First-principles data

As2SSe2 in C2/m, no. 12, sulfur self-interstitial (S_{i}), at the allowed chemical potentials that minimize its formation energy by r²SCAN+rVV10 with HSE06 band edges (remark: further charges may be stable) -> E_form (EF at midgap) 0.84 eV